According to DFT-r2SCAN, Ti3ZnB4 in Pmmm has a plasma frequency of 2.85 eV, a root-mean-square Fermi velocity of 4.16 ×10⁵ m/s, a ρ$_0$ × λ of 26.5 ×10⁻¹⁶ Ω m², a minimum plasma frequency of 2.10 eV, a plasma frequency along the direction where it is highest of 3.28 eV and a resistivity–mean free path product along the best axis of 19.4 ×10⁻¹⁶ Ω m².

At the DFT-r2SCAN level, monoclinic Ag$_3$PuF$_8$ in C2/m, No. 12 shows a magnitude of the Ag spin magnetic moment with spin-orbit coupling of 0.20 μ_B and a magnitude of the Pu spin magnetic moment with spin-orbit coupling of 3.38 μ_B.

According to r2SCAN + spin-orbit coupling, monoclinic FePTe in P2$_1$/c, No. 14 has a valence-band spin-splitting energy of 0.00 meV, a valence-band spin-splitting strength α$_v$ of 0.00 eV Å, a conduction band spin-splitting energy of 0.00 meV and a spin-splitting parameter α of the conduction band of 0.00 eV Å.

At the PET-OMat-S (machine-learned potential) level, orthorhombic CdBe$_3$S$_3$Se in Pmm2, No. 25 shows a K$_0$ of 75 GPa.

At the DFT-r2SCAN level, tetragonal LaYPd$_5$Ga$_2$ in P4/mmm, No. 123 (remark: metallic, and in good metals electrons carry most of the heat) shows a K/μ of 3.25, a longitudinal sound velocity v$_L$ of 4.22 km/s, a speed of sound (transverse waves) of 1.97 km/s, an average elastic wave velocity v$_m$ of 2.22 km/s, a Debye temp. of 250 K and an amorphous limit of the lattice thermal conductivity of 0.65 W/(m K).

At the r2SCAN50 level, Cd6OTe5 in P3m1 shows a calculated smallest direct gap of 3.044 eV.

According to HSE06+BSE, cubic Ag$_3$SO$_4$F in P$\bar{4}$3m, No. 215 (external pressure of 16 GPa) has a binding energy E$_{bind}$ of the lowest momentum-direct exciton of 0.702 eV and a RI at 589 nm (incl. excitons) of 1.912.

According to DFT-r2SCAN, cubic RhPtNiGa in F$\bar{4}$3m, No. 216 has a lowest q = 0 optical phonon frequency ν$_{opt}$ (minus sign if imaginary) of -81.81 cm-1.

According to r2SCAN+rVV10 shifted to the HSE06 gap, triclinic C$_{11}$H$_{24}$N$_2$O$_4$ in P1, No. 1 has a RI at 589 nm (32° from the c axis) of 1.54, a refractive index at 589 nm for light polarized at 18° to b of 1.59 and a 589 nm refractive index along an indicatrix axis inclined at 25° to a of 1.64.

According to r2SCAN+U, triclinic Ge$_3$MoO$_6$ in P$\bar{1}$, No. 2 has an E$_f$ of -1.70 eV per atom.

According to r2SCAN+rVV10, a (011) slab of orthorhombic Hf$_2$Si$_3$ in Pmmn, No. 59 has a γ$_{surf}$ of 1.87 J/m².

At the DFT-r2SCAN level, α″-Fe$_8$N shows an E$_f$ of -0.06 eV per atom. As measured, Fe8N (phase not stated) has a formation enthalpy of -11.286 kJ/mol (298 K).

At the r2SCAN+U level, triclinic Ca$_{16}$MnV$_{15}$O$_{48}$ in P$\bar{1}$, No. 2 shows a K$_0$ of 190 GPa.

According to DFT-HSE06, tetragonal LaCuOS in P4/nmm, No. 129 has a calculated VBM–CBM gap of 2.89 eV. When it is measured, the band gap is 3.1 eV (298 K).

According to DFT-r2SCAN, rhombohedral NaBa$_3$PdO$_6$ in R$\bar{3}$c, No. 167 has a Curie point T$_c$ of 106 K, a T$_{MFA}$ of 137 K, a paramagnetic Curie–Weiss temperature of 137 K and a magnon bandwidth of 130 meV.

At the r2SCAN+rVV10 level, hexagonal ZrCl$_3$ in P6$_3$/mcm, No. 193 shows an E$_f$ of -2.11 eV per atom. In the lab, ZrCl3 (phase not stated) shows a formation enthalpy of -179 kcal/mol (single crystal, 298.15 K).

According to vdW-DF-cx, hexagonal MgNb$_2$B$_6$ in P6/mmm, No. 191 has a DOS within ~0.2 eV of E$_F$ of 0.163 states/eV per atom.

At the r2SCAN with HSE06 band edges level, C$_{\mathrm{N}}$ in triclinic Hf$_2$ON$_2$ in P1, No. 1 (1a position with (x, y, z) = (0.5, 0.26, 0.03)) (remark: further charges may be stable) shows a (3+/-) defect level above the top of the valence band of 1.09 eV and a (3+/-) defect level below the bottom of the conduction band of 2.07 eV.

At the r2SCAN+rVV10 level, tetragonal SnO (001) on top of cubic Mg$_3$P$_2$ (100) shows an interfacial work of separation of 0.30 J/m², a shortest distance across the interface of 2.85 Å and an interfacial dipole energy of 0.34 eV.

According to DFT-r2SCAN, Rb2SbB3O8 in P21/c has an elastic shear modulus of 34.6 GPa, a Young modulus of 87.1 GPa, a Poisson's ratio (μ) of 0.26, a crystal density of 4.01 g/cc, an inverse volume compressibility of 54.6 GPa and an elastic anisotropy index Aᵁ of 1.9.

According to r2SCAN+D3(BJ), trigonal Ba$_2$Cd$_2$O$_2$SeTe in P3m1, No. 156 has a calculated smallest direct gap of 1.359 eV.

According to DFT-r2SCAN, monoclinic PbTh(AsO$_4$)$_2$ in C2/m, No. 12 has a conduction-band effective mass of 1.00 m_e.

According to r2SCAN with HSE06 band edges, monoclinic CsSi(P$_2$O$_7$)F in P2$_1$, No. 4 (remark: only lower bounds) has an n-type doping limit below the CBM of 2.26 eV.

At the DFT-r2SCAN level, monoclinic Mg$_4$Ag$_5$Ga$_2$ in C2/m, No. 12 shows a reflectivity for light of wavelength 450 nm of 73 %, a reflectivity for light of wavelength 550 nm of 70 %, a reflectivity for light of wavelength 633 nm of 70 % and a reflectivity for light of wavelength 650 nm of 71 %.